Simulation summary

When YScNi2Sb2 (yttrium scandium nickel antimonide) in Pm is calculated with r2SCAN shifted to the HSE06 gap+SOC, the static refractive index n(0) is 4.13, the high-frequency relative permittivity is 17.0, the optical constant n at 589 nm is 4.34, the Δn (long-wavelength limit) is 0.022, the optical anisotropy Δn (589 nm) is 0.084 and the direct absorption edge (α = 1 μm⁻¹) is 1.18 eV.
When Cs2Cu2ZrS4 (cesium copper zirconium sulfide) in C222 is calculated with r2SCAN+rVV10 shifted to the HSE06 gap, the static refractive index n(0) is 2.25, the high-frequency relative permittivity is 5.06, the optical constant n at 589 nm is 2.37, the Δn (long-wavelength limit) is 0.153, the optical anisotropy Δn (589 nm) is 0.192 and the Abbe number is 14.
We ran r2SCAN+rVV10 shifted to the HSE06 gap on SiSeS in Cmmm and found that its static refractive index n(0) is 2.27, its high-frequency relative permittivity is 5.15, its optical constant n at 589 nm is 2.36, its Δn (long-wavelength limit) is 0.262, its optical anisotropy Δn (589 nm) is 0.326 and its Abbe number is 18.
We ran r2SCAN+rVV10 shifted to the HSE06 gap on AgPSe2 in P2_12_12_1 and found that its static refractive index n(0) is 2.79, its high-frequency relative permittivity is 7.80, its optical constant n at 589 nm is 3.23, its Δn (long-wavelength limit) is 0.271, its optical anisotropy Δn (589 nm) is 0.500 and its direct absorption edge (α = 1 μm⁻¹) is 2.26 eV.
When SrYNpO6 in P-31c is calculated with r2SCAN shifted to the HSE06 gap, the static refractive index n(0) is 1.99, the high-frequency relative permittivity is 3.94, the optical constant n at 589 nm is 2.05, the Δn (long-wavelength limit) is 0.146, the optical anisotropy Δn (589 nm) is 0.161 and the Abbe number is 20.
We ran r2SCAN+U shifted to the HSE06 gap on Cs3WCl2F6 in C2/m and found that its static refractive index n(0) is 1.52, its high-frequency relative permittivity is 2.31, its optical constant n at 589 nm is 1.54, its Δn (long-wavelength limit) is 0.008, its optical anisotropy Δn (589 nm) is 0.009 and its direct absorption edge (α = 1 μm⁻¹) is 5.18 eV.
We ran r2SCAN+rVV10 shifted to the HSE06 gap on Na2HoPuTe4 (sodium holmium plutonium telluride) in P2/m and found that its static refractive index n(0) is 2.57, its high-frequency relative permittivity is 6.63, its optical constant n at 589 nm is 2.82, its Δn (long-wavelength limit) is 0.220, its optical anisotropy Δn (589 nm) is 0.300 and its direct absorption edge (α = 1 μm⁻¹) is 1.83 eV.
We ran r2SCAN+rVV10 shifted to the HSE06 gap on K3La3US8 (potassium lanthanum uranium sulfide) in R-3m and found that its static refractive index n(0) is 2.04, its high-frequency relative permittivity is 4.16, its optical constant n at 589 nm is 2.12, its Δn (long-wavelength limit) is 0.167, its optical anisotropy Δn (589 nm) is 0.215 and its direct absorption edge (α = 1 μm⁻¹) is 2.53 eV.